Computed values

BaY2ZnO5 (space group Pnma), at 600 K
functional: r²SCAN
lattice thermal conductivity: 2.0 W/(m K)
isotopically pure lattice thermal conductivity: 2.0 W/(m K)
lattice thermal conductivity in 100 nm grains: 1.8 W/(m K)
lattice thermal diffusivity: 0.71 mm²/s
isochoric heat capacity: 2.86 MJ/(m³ K)
heat capacity weighted anharmonic linewidth percent of frequency: 6.8

a-La22.2Hf14.8O63
functional: r²SCAN+rVV10
remark: a learned potential made the glass; this method failed its lab check; its conductivities tend to be low
Allen-Feldman thermal conductivity (100 K): 0.416 W/(m K)
Allen-Feldman thermal conductivity (150 K): 0.550 W/(m K)
Allen-Feldman thermal conductivity (200 K): 0.642 W/(m K)
Allen-Feldman thermal conductivity (250 K): 0.703 W/(m K)
Allen-Feldman thermal conductivity (400 K): 0.794 W/(m K)
Allen-Feldman thermal conductivity (500 K): 0.820 W/(m K)

Cu(111) on Mo2C(110) (ζ-Fe2N structure)
functional: r²SCAN+rVV10
work of separation: 3.31 J/m²
work of adhesion (at most twice the metal's surface energy): 3.31 J/m²
contact angle: 38 degrees
spacing: 1.76 Å
experiment: Cu on Mo2C: work of adhesion = 2.5 J/m² (1373 K, liquid metal, nonreactive, contact angle)

UAu2Rb2Te4 (space group C2/m)
functional: r²SCAN+rVV10
mean Bader basin volume (Rb): 28.9 Å³
mean Bader basin volume (Au): 28.8 Å³
mean Bader basin volume (U): 21.9 Å³
mean Bader basin volume (Te): 42.4 Å³

Ba2As2O5 (space group P21/c), at 300 K
functional: r²SCAN
cubic forces at classical thermal displacements percent of harmonic: 17
four phonon percent of heat carrying phonons scattering: 17
tunnelling percent of conductivity: 23

I-42d AgGaTe2(110) on C2/m AlNbO4(20-1), fit 3
functional: r²SCAN+rVV10 with HSE06 band edges
valence offset (film less substrate): 2.00 eV
conduction offset (film less substrate): -2.06 eV

CoYP2 (space group I-4m2)
functional: optB88-vdW
lowest optical phonon at the zone centre (negative if imaginary): 152.9 cm⁻¹

RbCsSiTe2Se (space group C2/m)
functional: r²SCAN+rVV10
field gradient Vzz (Cs): 4.96 ×10²¹ V/m²
field gradient's asymmetry (Cs): 0.77
quadrupole coupling size (Cs): 0.412 MHz
highest NQR line (Cs): 0.083 MHz
field gradient Vzz (Rb): 2.53 ×10²¹ V/m²
field gradient's asymmetry (Rb): 0.52